Calculated properties

crystal & symmetry & case & method & remark & result \\
\hline
zinc-blende MgTe & - & positive charge carriers (holes) & r²SCAN + SOC & - & absolute Seebeck coefficient S(T = 900 K) at doping level N = 1e+18 cm⁻³ 713 uV/K; absolute Seebeck coefficient S(T = 900 K) at doping level N = 1e+19 cm⁻³ 515 uV/K; absolute Seebeck coefficient S(T = 900 K) at doping level N = 1e+20 cm⁻³ 320 uV/K; absolute Seebeck coefficient S(T = 900 K) at doping level N = 1e+21 cm⁻³ 150 uV/K \\
monoclinic K2CeAlSi4O12 & C2/c & - & r²SCAN+U & - & VBM offset between the two spin channels 3.06 eV; energy separation between the spin-up and spin-down conduction band minima 0.05 eV \\
Bi3ZrIr4O14 & R-3m & (21-31) surface & DFT (PBEsol) & - & γ_surf 1.25 J/m2 \\
orthorhombic Ti2Fe4AlGa & Pmma & 2 + 2 superlattice & r2SCAN meta-GGA & doubtful & N(E) within ~0.4 eV of EF 0.651 states/eV per atom; spin polarization around the Fermi energy -15.81 %; max. atomic spin moment ms 2.043 μ_B \\
orthorhombic LaFeAl4 & Pmma & - & r2SCAN meta-GGA & - & net magnetization 0.00 μ_B/atom \\
orthorhombic HoNiGa2 & Cmcm & - & r2SCAN meta-GGA & - & ωp 4.03 eV; root-mean-square Fermi velocity 5.33 ×10⁵ m/s; λ × ρ0 17.1 ×10⁻¹⁶ Ω m²; minimum unscreened plasma frequency 3.24 eV; highest plasma frequency ωp in any direction 4.86 eV; resistivity × MFP along the best axis 11.8 ×10⁻¹⁶ Ω m² \\
Rb2NiIO6 & C2/m & - & r2SCAN meta-GGA & - & average Bader volume per Rb atom 26.3 Å3; average Bader volume per Ni atom 8.3 Å3; average Bader volume per I atom 8.8 Å3; average Bader volume per O atom 16.1 Å3 \\
tetragonal NaGa4 & I4/mmm & - & r2SCAN meta-GGA & - & C11 82.7 GPa; C12 34.3 GPa; C13 25.0 GPa; C33 138 GPa; C44 22.2 GPa; C66 20.0 GPa \\
Pd4Se & P-421c & - & r2SCAN meta-GGA & - & critical temperature Tc (Coulomb pseudopotential μ* = 0.10) 0.00 K; critical temperature Tc (Coulomb pseudopotential μ* = 0.16) 0.00 K \\
trigonal C6H16ClN & P31c & - & r²SCAN+rVV10 & - & bulk elastic modulus 13 GPa \\
BaSrAu4Ag2Zn4 & C2/m & - & r2SCAN meta-GGA & - & density 9.632 g/cc; mean NN distance 2.771 angstrom; unit cell dimension a 16.55 angstrom; lattice parameter b 4.506 angstrom; c 7.796 angstrom; cell angle beta (conventional cell) 117.9 deg \\
cubic BeSe (110)/tetragonal BaTiO3 (100) stack & - & - & r²SCAN+rVV10 & - & work of separation per unit area 0.551 J/m2; shortest nearest-neighbour distance across the interface 1.49 angstrom; interface dipole 0.544 eV \\
rhombohedral Ni3In2Te2 & R-3m & - & r²SCAN+rVV10 & doubtful: it includes the strain energy of another functional's geometry & formation energy from the elements -0.15 eV/atom \\
tetragonal Sr4P2O (001) on a cubic Si (111) substrate, fit 2 & - & - & r²SCAN+rVV10 with HSE06 band edges & - & valence band step from Si to Sr4P2O -1.04 eV; conduction band step from Si to Sr4P2O -0.250 eV \\
Gd5Sn3 & P63/mcm & - & r2SCAN meta-GGA & - & formation energy from the elements -0.82 eV/atom \\
CaPdP2O6 & R3 & - & WC & - & calculated smallest direct gap 0.881 eV \\
HoCoGa & Pnma & - & r2SCAN meta-GGA & - & shear modulus G 47.8 GPa; tensile modulus 120 GPa; Poisson's ratio ν 0.26; density 9.18 g/cc; bulk modulus 82.5 GPa; AU 0.25 \\
orthorhombic CoIr3 & Pmmm & - & r2SCAN meta-GGA & - & Fermi-level DOS including spin-orbit effects 0.86 per eV per atom; cohesive energy with SOC 5.93 eV/atom \\
1L PtTe2 supported on Sb (0001) & - & - & r²SCAN+rVV10 & - & unrelaxed work of separation W_sep 0.310 J/m2; vertical separation dz at the interface 3.18 angstrom; contact work function 4.356 eV; E_vac(with sheet) − E_vac(without sheet) -0.050 eV \\
Mg2SeS & P-4m2 & - & HSE06 hybrid DFT & - & calculated lowest direct bandgap 3.83 eV; calculated band gap including spin-orbit coupling 3.72 eV \\
SrAuVTe3 & P21/m & - & r²SCAN+rVV10 & - & Vzz at the Sr nucleus 2.69 ×10²¹ V/m²; electric field gradient asymmetry η at the strontium nucleus 0.67; magnitude of the Sr quadrupole coupling constant 19.9 MHz; highest zero-field quadrupole resonance frequency of the Sr nuclei 3.19 MHz; Vzz at the V nucleus 1.60 ×10²¹ V/m²; electric field gradient asymmetry η at the vanadium nucleus 0.29 \\
tetragonal NaGaTe2 & I-42d & - & HSE06 hybrid DFT & - & calculated E_gap 2.30 eV \\
Ti3Ga2O & P4132 & - & PBEsol+DMFT at 600 K with a fixed double counting & - & minimum of the magnetic-ion character at the VBM and at the CBM (DMFT, 0 if gapless or if the gap is set by a wide band) 0.00 % \\
tetragonal Al4CON2 & I-42m & - & r²SCAN shifted to the HSE06 gap & - & ordinary-ray index of refraction at a wavelength of 589 nm 2.17; RI at 589 nm (along c) 2.16 \\